Simulation summary

Li₃YIn₂S₆ (space group C2/m, #12)
functional: HSE06+D3
total spin moment per formula unit: 0.00 μB

CsBa₂Pd₂Si₁₅ (space group F4̄3m, #216)
functional: r2SCAN meta-GGA
total spin moment per formula unit: 0.00 μB